tetragonal SnC in P42/mnm, #136 / PBEsol / calculated minimum direct energy gap: 1.040 eV
monoclinic Rb2NaCeBr6 in P21/c, #14 / r2SCAN+U / energy above the convex hull: 15 meV per atom / volumetric mass density: 3.71 g/cm^3
monoclinic CaYAgSe3 in P21/m, #11 / r2SCAN+SOC (remark: The undoped crystal's own electrons and holes change the coefficient by 10 μV/K or more up to 10¹⁸ per cm³ at 900 K, and the second set's often at heavier doping and lower temperature too. Those values hang on the gap, and on giving electrons and holes the same relaxation time. r2SCAN usually makes a gap too narrow. HSE06 gives these bands a gap of 1.52 eV) / Seebeck coefficient along the maximum-conductivity direction at zero doping and T = 600 K: 47 uV/K / Seebeck coefficient along the maximum-conductivity direction at zero doping and T = 900 K: -6 uV/K / Seebeck coefficient S of the undoped material at 600 K along the axis of second-highest conductivity: -808 uV/K / Seebeck coefficient S of the undoped material at 900 K along the axis of second-highest conductivity: -607 uV/K / thermoelectric power of the undoped crystal along its least conducting principal axis at 600 K: -733 uV/K / thermoelectric power of the undoped crystal along its least conducting principal axis at 900 K: -434 uV/K
tetragonal TiV3 in P4/nmm, #129, (001) surface, film 12.5 angstroms in thickness / MEAM (force field) / γ_surf: 2.89 J m-2
triclinic C10H24Cu2N4O8 in P-1, #2, pressurized to 2 GPa / r2SCAN+D4 (remark: not the ground state; doubtful) / directionally averaged hole effective mass (harmonic mean): 2.806 mₑ
tetragonal MgCoO2 in P4/mmm, #123 / r2SCAN+U / magnetic moment: 0.00 μB/atom
orthorhombic V12CoSi3 in Pmmm, #47 / r2SCAN / interband contribution to ε_2 at 0.5 eV: 115 / interband contribution to ε_2 at 0.75 eV: 73 / interband contribution to ε_2 at 1 eV: 58 / interband contribution to ε_2 at 1.25 eV: 48 / interband contribution to ε_2 at 1.5 eV: 50 / interband contribution to ε_2 at 2 eV: 31
hexagonal MgZrAu2 in P63/mmc, #194 / PBEsol+SOC / average DOS within approximately ±0.2 eV of the Fermi level: 0.460 states/eV per atom
tetragonal NaLiSrSiO4 in I-4, #82 / LDA / V/N: 11.4 Å3/atom
cubic MgMn3F8 in Pm-3m, #221 / r2SCAN+U / average atomic basin volume of magnesium from Bader analysis: 4.9 Å3 / average atomic basin volume of manganese from Bader analysis: 9.7 Å3 / average atomic basin volume of fluorine from Bader analysis: 12.5 Å3
MnP2O8 in C2/c, at 600 K / r2SCAN+U / cubic anharmonic force as a percentage of the harmonic force at classical thermal displacements: 19 / percentage of the inverse lifetime of heat-carrying phonons due to four-phonon collisions: 24 / coherence contribution to lattice thermal conductivity in percent: 16
ferroelectric orthorhombic HfO2, Ti replacing Hf complexed with Sc replacing Hf (TiHf–ScHf) / PBE0 (remark: the host may rearrange around Sc_Hf–Ti_Hf(+1); the host may rearrange around Sc_Hf–Ti_Hf(+2)) / transition level ε(+1/+2) measured from the VBM: 0.77 eV
orthorhombic Nb2VSb in Ama2, #40 / r2SCAN / Sb 5p electron count per atom (filled states): 3.4 / occupied Sb 5p band center relative to the Fermi level: -4.27 eV
TaO glass (atomic ratio Ta:O = 28.6:71.4), O self-interstitial (O_i), averaged over sites / HSE06 (remark: this method missed its lab check; a learned potential made the glass) / vertical transition level (+1 → 0) relative to the valence band maximum: 3.89 eV / E_C − E_t, vertical transition +1 → 0: 0.99 eV / vertical transition level (-1 → -2) relative to the valence band maximum: 3.70 eV / E_C − E_t, vertical transition -1 → -2: 1.18 eV / vertical transition level (-2 → -1) relative to the valence band maximum: 0.19 eV / E_C − E_t, vertical transition -2 → -1: 4.66 eV
monoclinic Sc4Ta2Al3C3 in C2/c, #15 / r2SCAN / orbital-resolved DOS at E_F for Sc 3d (eV⁻¹ per Sc atom): 0.61 / orbital-resolved DOS at E_F for Ta 5d (eV⁻¹ per Ta atom): 0.64 / orbital-resolved DOS at E_F for Al 3p (eV⁻¹ per Al atom): 0.34 / orbital-resolved DOS at E_F for C 2p (eV⁻¹ per C atom): 0.11
cubic Ni6Al2B in Fm-3m, #225 / PBEsol / PBEsol orientation-averaged coefficient of linear thermal expansion α at 300 K in the full quasiharmonic approximation: 10.4 ppm/K / PBEsol share of the thermal expansion from γ > 0 modes offset by γ < 0 modes at 300 K: 0.00 %